Computed values

Task: estimate the PBE result for Heusler GeMnNi$_{2}$.
Answer: unit-cell volume (Z = 4) 195.8 Å³